r2SCAN meta-GGA run on La3IrC4 (C2/m) finished: cell volume V (Z = 2) = 288.6 Å³, volume per atom = 18.04 Å³
vdW-DF-cx run on Pt2Ag (I4/mmm) finished: unit-cell volume (6 atoms) = 94.20 Å³